Simulation summary

At the DFT-LDA level, NiPt2 in Cmmm (remark: another spin order may be lower) shows a net magnetic moment of 0.95 μB/formula unit.
According to DFT-LDA, FePt4Co3 in P-4m2 (remark: another spin order may be lower) has a net magnetic moment per formula unit of 9.06 μB.
At the r²SCAN level, half-Heusler MgPtSn shows a net moment of 0.00 μB per formula unit.
According to r2SCAN+rVV10, Cu2Hg2SnO5 in R-3m has a magnetic moment of 0.00 μB per formula unit.